formula, symmetry, functional, remark, magnetic moment [μB per formula unit]
GdNiZnGa₂Al, "Cmcm, orthorhombic", r2SCAN+rVV10, -, 0.00
TiW2Au, P4/nmm, DFT-r2SCAN, the magnetic order is undecided, 0.71
Sr₂Ga₇Ge, "P4mm, tetragonal", r2SCAN+rVV10, -, 0.00
KRhAu3C6N6, P312, vdW-DF2, another spin order may be lower, 1.00
Li₂Mn₂GaTe₅, "Cc, monoclinic", DFT-r2SCAN, -, 9.0
HfMo2N4, Pnnm, DFT-r2SCAN, -, 0.00
KCu2VS4, Ama2, DFT-r2SCAN, -, 0.00
Fe₄Co₃Ir, "Im-3m, cubic", DFT-r2SCAN, -, 18.95
FeNbS₄, "P2/m, monoclinic", rev-vdW-DF2, another spin order may be lower, 0.96
Ra₃Pt₂, "R-3m, rhombohedral", DFT-r2SCAN, -, 0.00
CrAuTe₄, "P2/m, monoclinic", DFT-HSE06, not the ground state, 3.0
Sr₇Bi₃O₂, "I4/mmm, tetragonal", r2SCAN+rVV10, -, 0.00
CeRhAs, Pnma, DFT-PBE, -, 0.00
Rb₂CoPd₂S₄, "C2/m, monoclinic", DFT-HSE06, -, 0.00
olivine-type Ca₂SnS₄, -, r2SCAN+rVV10, -, 0.00
L12 Ni₃Al, -, DFT-PBEsol, -, 0.70
Mn₃Pd₇, "C2/m, monoclinic", r2SCAN+rVV10, -, 0.00
LaMg₂GaO₅, "P1, triclinic", DFT-r2SCAN, -, 0.00
HfMn₇Co₁₆Si₈, "Fm-3m, cubic", DFT-r2SCAN, -, 37.00
V4ZrS5Se5, P3m1, PBEsol+SOC, another spin order may be lower, 3.76
Na₂CeNpCl₈, "P-1, triclinic", r2SCAN+U, -, 5.00
K2PbMnV2O8, P-3m1, DD-RSH-CAM, another spin order may be lower, 5.00
Ba₃V₂AlO₉, "Cm, monoclinic", PBE+U, another spin order may be lower, 1.01
MgH₂, "Fd-3m, cubic", DFT-HSE06, -, 0.00
Er₅Ge₃N, "P6₃/mcm, hexagonal", r2SCAN+rVV10, 4f moments left out, 0.00
Sc4TiTaMo4C10, R3m, DFT-r2SCAN, -, 0.00
Rb₂BiS₂F, "P-3m1, trigonal", r2SCAN+rVV10, -, 0.00
ScHfSi, "Fmmm, orthorhombic", DFT-PBE, -, 0.00
In₂Nb₃S₆, "R32, rhombohedral", DFT-r2SCAN, -, 0.00
stannite Cu₂CoSiS₄, -, DFT-PBEsol, not the ground state, 2.91
alpha-TiNI, "Pmmn, orthorhombic", HSE06+D3, -, 0.00
MnPt₇, "Fm-3m, cubic", DFT-r2SCAN, -, 0.00